First-principles data

Co2GaGe2 (P-3m1) was studied in PET-OMat-S (machine-learned potential), where its cell volume (Z = 1) equals 69.44 Å³. Within DFT-r2SCAN, CdNiPbRu (F-43m) is found to have a cell volume of 264.1 Å³ and a number of formula units Z of 4. AgSbSe (Pnma) was studied in r2SCAN+rVV10, where its cell volume equals 346.6 Å³, its number of formula units Z equals 4 and its volume per atom equals 28.88 Å³. CoNi5V2 (Pbam) was studied in DFT-r2SCAN, where its cell volume equals 175.2 Å³ and its number of formula units Z equals 2.